With r2SCAN+rVV10 and r2SCAN, we obtain for Sr6P3N in R-3 a position of the strongest infrared absorption band of 220 cm⁻¹, an intensity of the strongest infrared line of 1389 km/mol, a ΣI_IR of 5479 km/mol and a highest longitudinal-optic (LO) polar mode frequency of 368 cm⁻¹.

With r2SCAN+rVV10, we obtain for Sr2GeAs2 in P2_1/c a stiffness matrix element C46 of -5.7 GPa.

Calculations on AuInO2 in P63/mmc with r²SCAN yield a ρ of 9.68 g/cm3, a decomposition energy (negative if stable) of 26 meV atom⁻¹ and an energy of cohesion of 4.05 eV/atom.

With r2SCAN+rVV10, we obtain for the (121) surface of Ag2PbBeS4 in I-4 a γ_surf of 0.54 J/m^2.

Calculations on C12H20N4O12P4 in P-1 with HSE yield a calculated band gap Eg of 4.93 eV.

With r²SCAN, we obtain for Na2CdPt2O6 in C2/m a Pt–O nearest-neighbor distance of 2.04 Å, a Cd–O nearest-neighbor distance of 2.22 Å and a Na–O nearest-neighbor distance of 2.35 Å.

With r²SCAN, we obtain for YNbGa in P4/nmm an EFG Vzz (Y) of -2.70 ×10²¹ V/m², an EFG asymmetry (Y) of 0.00, an EFG Vzz (Nb) of -2.77 ×10²¹ V/m², an EFG asymmetry (Nb) of 0.00, a magnitude of the Nb quadrupole coupling constant of 21.4 MHz and a frequency of the uppermost Nb NQR line of 3.57 MHz.

With r2SCAN with spin–orbit coupling, we obtain for electrons in BiGaS3 in Ama2 a Seebeck coefficient S at T = 300 K and doping concentration 1e+18 cm⁻³ of -408 μV/K, a Seebeck coefficient S at T = 300 K and doping concentration 1e+19 cm⁻³ of -217 μV/K, a Seebeck coefficient S at T = 300 K and doping concentration 1e+20 cm⁻³ of -83 μV/K and a Seebeck coefficient S at T = 300 K and doping concentration 1e+21 cm⁻³ of -43 μV/K.

Calculations on LiPbNpCl6 in P-31c with r2SCAN+U yield a Li–Cl nearest-neighbor distance of 2.61 Å, a Np–Cl nearest-neighbor distance of 2.75 Å and a Pb–Cl nearest-neighbor distance of 2.91 Å.

Calculations on MnInCrO4 in Imma with r2SCAN+U yield a mean Mn on-site force constant of 149 N/m, a mean In on-site force constant of 306 N/m, a mean Cr on-site force constant of 338 N/m and a mean O on-site force constant of 200 N/m.

With r2SCAN+U, we obtain for Sr2NiSbO6 in I4/m an average phonon frequency of 312 cm⁻¹, a Debye temperature ΘD based on the mean phonon frequency ⟨ω⟩ of 599 K, a largest gap in the phonon spectrum of 81 cm⁻¹, a zero-point energy of 58.1 meV atom⁻¹ and a heat capacity per unit mass at constant volume and 298 K of 0.447 J/g·K.

With HSE, we obtain for Ba2SH2 in P-3m1 a unit cell dimension a of 4.502 Å, a lattice constant c of 7.319 Å, a ρ of 3.991 g/cm3 and a mean nearest-neighbour distance of 2.803 Å.

Calculations on C10H16BrN2S4Sb in P-1 with r2SCAN+rVV10 yield a mh at 24° to the (100) plane normal of 15 mₑ, a hole effective mass at 23° from the normal to the ac plane of 16 mₑ and a hole mass 15° off [11−1] of 28 mₑ.

Calculations on Na(H3PO4)(H2PO4) in P2_1/c with r²SCAN yield an E_hull of 0.0 meV atom⁻¹, an energy of cohesion of 4.42 eV/atom and a ρ of 2.11 g/cm3.

Calculations on Lu2HgS4 in Fd-3m with r²SCAN yield an E_f of -1.74 eV/atom.

With B3PW91, we obtain for CaCdNH in P6_3mc a calculated band gap Eg of 2.53 eV.